Simulation summary

Task: estimate the r2SCAN result for Ti₂NiIr intermetallic (Fmmm, #69).
Answer: volume-normalised absorption cross-section of a small spherical particle in water over 400–700 nm 9.5 μm²/μm³ and volume-normalised absorption cross-section of a small spherical particle in water over 700–1350 nm 5.3 μm²/μm³

Task: estimate the r²SCAN+rVV10 result for C₈H₂₄F₆N₇NiP (P1̄, #2).
Answer: elastic constant C11 47.9 GPa, elastic constant C12 8.0 GPa, elastic constant C13 13.9 GPa, elastic constant C22 28.0 GPa, elastic constant C23 7.8 GPa and elastic constant C33 26.6 GPa

Q: What does SevenNet-0 (machine-learned potential) give for BiNbO₄ (bismuth niobate) (I4₁/a, #88)?
A: The formation enthalpy is -2.09 eV per atom.

Q: What does r²SCAN+U give for VMoF6 (R-3)?
A: The ΔE_hull is 0.0 meV/atom and the crystallographic density D_x is 4.10 g/cm^3.